First-principles data

At the DFT-r2SCAN level, Be2LiAsH2 [P2_1/m, no. 11] shows a unit cell volume (Z = 2) of 150.1 Å³.
At the DFT-r2SCAN level, Al8PAs3Sb4 [C2, no. 5] shows a unit cell volume of 820.3 Å³ and a number of formula units Z of 2.
At the SevenNet-l3i5 (machine-learned potential) level, Sc2In3AlN6 [P3m1] shows a unit cell volume (12 atoms) of 141.7 Å³ and a volume per atom of 11.81 Å³.
According to r2SCAN+rVV10, Cs2GeSbAs [C2/m, no. 12] has a unit cell volume of 789.4 Å³, a number of formula units Z of 4 and a volume per atom of 39.47 Å³.
According to PET-MAD-S 1.6 (machine-learned potential), AuPt3La4Ge8 [Cm, no. 8] has a unit cell volume of 686.2 Å³ and a number of atoms in the cell of 32.
At the DFT-r2SCAN level, Rh2Pt3Zn3 [Pmmm] shows a unit cell volume (Z = 1) of 113.7 Å³.
According to PET-OMAD-S (machine-learned potential), CaAl2Ge2 [P-3m1] has a unit cell volume of 105.7 Å³ and a number of atoms in the cell of 5.
At the DFT (LDA) level, TlNaI2 [I4/mcm, no. 140] shows a unit cell volume (16 atoms) of 517.1 Å³ and a volume per atom of 32.32 Å³.
According to MACE-MPA-0 (machine-learned potential), CdZnBe2Se4 [Pm, no. 6] has a unit cell volume of 173.6 Å³ and a number of formula units Z of 1.
According to DFT-PBEsol, layered perovskite dipotassium tetrafluorozincate has a unit cell volume (Z = 2) of 214.9 Å³ and a volume per atom of 15.35 Å³.
According to DFT-PBE, HfWO4 [Cmmm, no. 65] has a unit cell volume of 146.8 Å³ and a number of atoms in the cell of 12.
According to r2SCAN+D3(BJ), Zn3PdY3Ge2 [P-62m, no. 189] has a unit cell volume of 172.9 Å³ and a number of atoms in the cell of 9.